With r²SCAN, we obtain for tetragonal AlLa4 (space group I4/m) a plasma energy ħω_p of 3.64 eV, a root-mean-square Fermi velocity of 3.91 ×10⁵ m/s, a ρλ of 15.4 ×10⁻¹⁶ Ω m², a minimum plasma energy ħω_p of 3.25 eV, a largest principal plasma frequency of 4.31 eV and a ρλ product along the best axis of 10.9 ×10⁻¹⁶ Ω m².